First-principles data

compound & space group & theory & remark & enthalpy of formation [eV/atom] \\
\hline
monoclinic NaSbI4 & C2/m, No. 12 & r2SCAN+rVV10 & - & -0.71 \\
orthorhombic Y3ScIn2N6 & Pmmm, No. 47 & LDA & doubtful: it includes the strain energy of another functional's geometry & -1.37 \\